At the DFT (r2SCAN) level, Y3NS3 (Pnma) (at 600 K) shows a phononic part of the thermal conductivity for heat flow along the crystallographic a axis of 1.3 W/(m K), a b-axis lattice thermal conductivity of 2.8 W/(m K) and a lattice thermal conductivity κl in the c direction of 1.1 W/(m K).

According to r2SCAN+rVV10, monoclinic C4H10HgS2 (C2/c, no. 15) has an energy separation between the two highest valence bands of 0.00 eV.

At the DFT (r2SCAN) level, hexagonal Cu6GeNbS8 (P63mc, no. 186) (remark: metallic, and in good metals electrons carry most of the heat) shows a bulk modulus divided by modulus of rigidity of 2.66, a longitudinal wave velocity of 4.72 km s⁻¹, a shear wave velocity of 2.36 km s⁻¹, a vm of 2.65 km s⁻¹, a Debye temperature θD of 296 K and a glass limit of κ_lat of 0.74 W/(m K).

According to DFT (r2SCAN), Ba2Ta2TeO10 (Pbca) has a barium 5p occupation number per atom of 5.9, a centre of gravity of the occupied Ba 5p states with respect to the top of the valence band of -10.02 eV, a tantalum 5d occupation number per atom of 2.4, a centre of gravity of the occupied Ta 5d states with respect to the top of the valence band of -3.05 eV, a tellurium 5s occupation number per atom of 0.7 and a centre of gravity of the occupied Te 5s states with respect to the top of the valence band of -8.92 eV.